Calculated properties

Cu3Au-type Pt₃Ti | r²SCAN | volume of the conventional unit cell 60.27 Å³ | number of atoms in the cell 4
PdCuS₂ (P4₂/mmc) | r²SCAN | volume of the conventional unit cell 144.8 Å³ | number of formula units Z 2
Ir₄Fe₁₁Mn (Pm-3m) | OFR2 | volume of the conventional unit cell (Z = 1) 197.7 Å³
Y10NiSi5 (Fmm2) | r²SCAN | volume of the conventional unit cell 1542 Å³ | number of formula units Z 4